Computed values

Calculations on Tl2Cd2TeO6 (C2/m, no. 12) with Boltzmann equation in r²SCAN yield a mean phonon Γ/ω at room temperature (r2SCAN BTE) of 13.66 %.